Computed values

| compound | space group | system | lab value | functional | result |
|---|---|---|---|---|---|
| WTa4C2N3 | P3m1 | - | - | PBEsol | density of states within about 0.4 eV of the Fermi level 0.289 states/eV per atom |
| Co2Yb2SiC | Immm | - | - | r2SCAN | field gradient Vzz (Co) 5.23 ×10²¹ V/m²; field gradient's asymmetry (Co) 0.75; quadrupole coupling size (Co) 53.2 MHz; highest NQR line (Co) 10.7 MHz; field gradient Vzz (Si) -6.04 ×10²¹ V/m²; field gradient's asymmetry (Si) 0.86 |
| ZrSc5N6 | C2/m | - | - | r2SCAN | field gradient Vzz (Zr) -0.21 ×10²¹ V/m²; field gradient's asymmetry (Zr) 0.12; quadrupole coupling size (Zr) 0.901 MHz; highest NQR line (Zr) 0.270 MHz |
| IrRhP | Fm-3m | random solid solution | - | r2SCAN | formation energy -0.66 eV per atom |
| La3Sn | Pm-3m | (100) surface | - | r2SCAN | adsorption energy of whole NH3 in r2SCAN -0.78 eV |
| Pt2Ca2P | C2/c | - | - | r2SCAN | bulk modulus 87 GPa |
| La3Cu4P4O2 | I4/mmm | - | - | r2SCAN | bulk modulus 96 GPa |
| BiMg2O6P | Cmcm | electrons in the conduction band | - | r2SCAN + spin-orbit coupling | Seebeck coefficient at 900 K (doping 1e+18 per cm³) -702 μV/K; Seebeck coefficient at 900 K (doping 1e+19 per cm³) -504 μV/K; Seebeck coefficient at 900 K (doping 1e+20 per cm³) -306 μV/K; Seebeck coefficient at 900 K (doping 1e+21 per cm³) -108 μV/K |
| Rh3Co | Pm-3m | - | - | r2SCAN + spin-orbit coupling | orbital moments (spins along a, Co) 0.087 μB; orbital moments (spins along a, Rh) 0.036 μB |
| stannite Cu2CdSnS4 | I-42m | +2.4% uniaxial strain along [100] | unstrained Cu2CdSnS4 (stannite, I-42m): band gap = 1.29 eV (direct) | HSE06 | calculated smallest direct gap 1.150 eV; energy relative to the unstrained cell 1.690 meV/atom; uniaxial stress, positive in tension 1.081 GPa |
| TlK2NaBr4 | Cmmm | - | - | PBEsol | longitudinal speed of sound in a polycrystal 2.713 km/s; transverse speed of sound in a polycrystal 1.462 km/s; elastic Debye temperature 151.8 K |
| VFe3Zn2O8 | C2/m | - | - | r2SCAN+U | bulk over shear modulus 2.55; longitudinal sound speed 7.30 km/s; transverse sound speed 3.70 km/s; mean sound speed 4.15 km/s; Debye temperature 560 K; minimum lattice thermal conductivity 1.7 W/(m K) |
| SnPt6Ta | P4/mmm | - | - | SCAN+rVV10 | density of states within about 0.2 eV of the Fermi level 0.478 states/eV per atom |
| Ir3Mg2Si | Cmmm | - | - | r2SCAN | field gradient Vzz (Mg) 0.49 ×10²¹ V/m²; field gradient's asymmetry (Mg) 0.14; quadrupole coupling size (Mg) 2.38 MHz; highest NQR line (Mg) 0.711 MHz; field gradient Vzz (Si) -2.89 ×10²¹ V/m² |
| Cu5AgS4 | Pmmn | - | - | r2SCAN | colour CIELAB (L*) 46; colour CIELAB (a*) 0.00; colour CIELAB (b*) -18; colour CIELAB (C*) 18 |
| PdPt2AgB | P4/mmm | - | - | r2SCAN | field gradient's asymmetry (Pd) 0.00; field gradient Vzz (Ag) -1.76 ×10²¹ V/m²; field gradient's asymmetry (Ag) 0.00 |